DFT results

Formula  Symmetry  Method  Bulk modulus K [GPa]
Sr<sub>2</sub>PaN<sub>3</sub>  C2/m  r²SCAN  119
Na<sub>2</sub>Hf<sub>3</sub>Te<sub>6</sub>  C2/m  r2SCAN+rVV10  35
MnPd<sub>4</sub>Au  C2/m  r²SCAN  165
Ta<sub>2</sub>Pt<sub>9</sub>Cu  P4/mmm  r²SCAN  261
Hf<sub>5</sub>Ru<sub>4</sub>Cu  P4/mmm  r²SCAN  189
ScZrN<sub>2</sub>  P4/mmm  r²SCAN  242
Na<sub>2</sub>Zn<sub>3</sub>F<sub>8</sub>  C2/m  r²SCAN  56
Ba<sub>3</sub>MgRuIrO<sub>9</sub>  P-3m1  r²SCAN  116